Simulation summary

At the MACE-MPA-0 (machine-learned potential) level, LaAg$_4$In (No. 216) shows a volume of the conventional unit cell (24 atoms) of 516.6 Å³.

At the r²SCAN level, Pb$_4$Sn$_4$Se$_2$Te$_5$S (No. 12) shows a unit cell volume (32 atoms) of 1001 Å³.

At the r²SCAN level, CaMgPd (No. 62) shows a unit cell volume (12 atoms) of 268.2 Å³.

At the r²SCAN level, ScHfP$_2$ (No. 123) shows a volume of the unit cell (Z = 1) of 72.60 Å³.

According to HSE06, Th$_2$N$_2$Te (No. 139) has a volume of the unit cell of 219.3 Å³ and a number of atoms in the cell of 10.

According to PET-OMat-S (machine-learned potential), Hf4GeSn3 (P-43m) has a unit cell volume of 266.3 Å³ and a number of atoms in the cell of 8.

At the r²SCAN level, HfNb2C3 (Immm) shows a unit-cell volume of 139.4 Å³, a number of atoms in the cell of 12 and a volume per atom of 11.62 Å³.

According to HSE06, Mg3La2Cu (Pmm2) has a volume of the unit cell of 159.4 Å³ and a number of formula units Z of 1.

At the r²SCAN level, Rb$_3$AlH$_6$ (No. 225) shows a unit-cell volume of 682.8 Å³, a number of formula units Z of 4 and a volume per atom of 17.07 Å³.

At the HSE06 level, PdIn$_3$Bi$_3$ (No. 107) shows a cell volume V (14 atoms) of 371.6 Å³ and a volume per atom of 26.54 Å³.

At the r²SCAN level, NdTi$_5$Sb (No. 160) shows a cell volume V (hexagonal axes, Z = 3) of 458.2 Å³ and a volume per atom of 21.82 Å³.

According to PBE, SnSi$_2$O$_6$ (No. 21) has a volume of the conventional unit cell (Z = 2) of 297.7 Å³.

At the r²SCAN level, NiGe$_2$O$_6$ (No. 58) shows a unit cell volume of 163.4 Å³ and a number of formula units Z of 2.

According to r²SCAN, CoPt$_3$Ni$_2$Ta$_3$ (No. 44) has a unit-cell volume of 275.5 Å³ and a number of formula units Z of 2.

At the PBE+D3 level, chalcopyrite AgInS$_2$ (No. 122) shows a unit cell volume of 388.3 Å³ and a number of atoms in the cell of 16.

At the PET-MAD-S 1.6 (machine-learned potential) level, clausthalite (PbSe) shows a volume of the unit cell (Z = 4) of 236.8 Å³.

According to SevenNet-l3i5 (machine-learned potential), RuO$_2$ (No. 136) has a unit cell volume (Z = 2) of 64.82 Å³ and a volume per atom of 10.80 Å³.

According to LDA, HgIn$_2$Te$_4$ (No. 5) has a unit cell volume (Z = 2) of 473.1 Å³.

According to rigid-ion Morse (force field), normal spinel Mg$_2$SnO$_4$ has a unit cell volume (56 atoms) of 649.5 Å³.

According to r²SCAN, Nb$_2$Ni$_3$Ga (No. 194) has a unit cell volume of 160.0 Å³ and a number of atoms in the cell of 12.

According to HSE12s+SOC, Cr$_5$MoSi$_2$ (No. 115) has a unit cell volume (8 atoms) of 92.03 Å³ and a volume per atom of 11.50 Å³.

According to r²SCAN, La$_4$Au$_6$CuAgAl$_8$ (No. 121) has a unit cell volume (40 atoms) of 823.3 Å³.

According to PBE, La$_6$Y$_3$Ni (No. 63) has a conventional cell volume of 1314 Å³ and a number of formula units Z of 4.

At the r²SCAN level, Cs$_3$V$_{13}$O$_{28}$F$_{12}$ (No. 217) shows a unit cell volume of 1652 Å³ and a number of formula units Z of 2.

According to BLYP, tetragonal FeTe (No. 129) (remark: it relaxed far from the starting structure) has a cell volume V of 231.8 Å³ and a number of formula units Z of 2.

At the PBEsol level, Ba$_3$CaRu$_2$Se$_9$ (No. 164) shows a volume of the conventional unit cell (15 atoms) of 389.4 Å³.

According to r²SCAN, NaCuHfS$_3$ (No. 11) has a cell volume of 238.3 Å³ and a number of formula units Z of 2.

According to r²SCAN, Ni$_6$In$_5$Sn (No. 155) has a unit cell volume (hexagonal axes) of 621.3 Å³ and a number of formula units Z of 3.

At the PET-MAD-S 1.6+D3(BJ) (machine-learned potential) level, KYS2 (P-3m1) shows a conventional cell volume (4 atoms) of 103.2 Å³.

According to RPBE, Mg$_3$Li$_2$Au (No. 164) has a unit-cell volume of 114.0 Å³ and a number of formula units Z of 1.

According to HSE06, Ba$_2$CuNbO$_6$ (No. 225) has a volume of the conventional unit cell of 516.8 Å³ and a number of formula units Z of 4.

At the r²SCAN level, NiPd$_2$ (No. 71) shows a volume of the conventional unit cell (Z = 2) of 82.08 Å³.